- zinc-blende GaAs, antisite Ga on the As sublattice neighboring N replacing As (Ga_As–N_As): r2SCAN meta-GGA (remark: at or just beyond a band edge in HSE06) (2+/1+) thermodynamic transition level above the valence band edge -0.23 eV